Computed values

SnGeSi$_4$ in P3m1 / DFT (PBEsol) / cell volume (Z = 2): 271.1 Å³ / volume per atom: 22.59 Å³
B$_2$NP in P$\bar{6}$m2 / vdW-DF2 / cell volume: 53.66 Å³ / number of atoms in the cell: 4 / volume per atom: 13.41 Å³
TiCl2Br2 in P2/c / rev-vdW-DF2 / cell volume: 270.2 Å³ / number of atoms in the cell: 10 / volume per atom: 27.02 Å³
PtNiSi in P4/nmm / PET-OMat-S (machine-learned potential) / cell volume: 77.35 Å³ / number of atoms in the cell: 6
AlSiO$_3$ in P$\bar{3}$1m / BEEF-vdW / cell volume (Z = 2): 110.3 Å³
CrFe$_6$Ge$_6$ in P6/mmm / DFT (r2SCAN) / cell volume: 176.0 Å³ / number of formula units Z: 1
Pd$_2$Be in I4/mmm / DFT (r2SCAN) / cell volume (6 atoms): 74.22 Å³
Pt$_3$AgO in P2/m / DFT (r2SCAN) / cell volume: 1177 Å³ / number of formula units Z: 16 / volume per atom: 14.71 Å³
MnIn in P4/mmm / DFT (r2SCAN) / cell volume (Z = 1): 36.54 Å³ / volume per atom: 18.27 Å³
zircon-type LaVO$_4$ / PET-OMAD-S (machine-learned potential) / cell volume: 371.1 Å³ / number of atoms in the cell: 24
Hg$_2$AuAlS$_4$ in I$\bar{4}$2m / DFT (r2SCAN) / cell volume: 372.8 Å³ / number of formula units Z: 2 / volume per atom: 23.30 Å³
TlBiOF$_2$ in P4/nmm / DFT (r2SCAN) / cell volume (Z = 2): 173.5 Å³ / volume per atom: 17.35 Å³
IrS$_2$ in Pa$\bar{3}$ / hybrid DFT (HSE06) / cell volume (Z = 4): 182.9 Å³ / volume per atom: 15.24 Å³
BiIrO$_4$ in C2/c / DFT (r2SCAN) / cell volume: 295.7 Å³ / number of formula units Z: 4 / volume per atom: 12.32 Å³
BiInAsSb in R3m / DFT (r2SCAN) / cell volume (hexagonal axes, 12 atoms): 331.4 Å³
Zn$_6$SeTe$_5$ in Pmm2 / hybrid DFT (HSE06) / cell volume (12 atoms): 335.8 Å³
face-centered cubic Au / DFT (PBE) / cell volume: 71.76 Å³ / number of atoms in the cell: 4 / volume per atom: 17.94 Å³
Sb$_2$O$_5$ in C2/c / DFT (PBEsol) / cell volume: 325.9 Å³ / number of atoms in the cell: 28 / volume per atom: 11.64 Å³
HgZnSn$_2$Sb$_4$ in I$\bar{4}$ / r2SCAN+rVV10 / cell volume: 522.4 Å³ / number of atoms in the cell: 16
HgBr$_2$ in P4$_2$/nmc / r2SCAN+D3(BJ) / cell volume: 198.2 Å³ / number of formula units Z: 2 / volume per atom: 33.04 Å³
LaAu$_2$InO$_4$ in P$\bar{3}$c1 / DFT (r2SCAN) / cell volume (Z = 6): 783.8 Å³ / volume per atom: 16.33 Å³
BaRhBiO$_6$ in P$\bar{3}$1c / DFT (r2SCAN) / cell volume (Z = 2): 292.4 Å³
Sn$_3$PO$_4$F$_3$ in R3 / SevenNet-l3i5 (machine-learned potential) / cell volume (hexagonal axes): 620.1 Å³ / number of formula units Z: 3 / volume per atom: 18.79 Å³
W6Mn6B in Fd-3m / DFT (PBE) / cell volume: 1343 Å³ / number of formula units Z: 8
Pb$_4$HgSTe$_4$ in R3m / DFT (LDA) / cell volume (hexagonal axes, 30 atoms): 1148 Å³
ZnTe in P6$_4$22 / DFT (LDA) / cell volume (Z = 3): 148.1 Å³
Ba$_2$SrCa$_2$Si$_2$N$_6$ in C2/c / DFT (r2SCAN) / cell volume (Z = 4): 865.8 Å³
W$_2$FeB$_2$ in Immm / DFT (r2SCAN) / cell volume: 103.4 Å³ / number of formula units Z: 2 / volume per atom: 10.34 Å³
ThCo$_3$ in P6$_3$/mmc / DFT (r2SCAN) / cell volume (8 atoms): 122.7 Å³
Ag2S3 in Fdd2 / vdW-DF2 / cell volume: 1070 Å³ / number of atoms in the cell: 40 / volume per atom: 26.75 Å³
TiAu$_3$ in Pm$\bar{3}$m / DFT (r2SCAN) / cell volume: 70.08 Å³ / number of formula units Z: 1 / volume per atom: 17.52 Å³
ScAlO$_3$ in R$\bar{3}$ / SevenNet-l3i5 (machine-learned potential) / cell volume (hexagonal axes): 308.9 Å³ / number of atoms in the cell: 30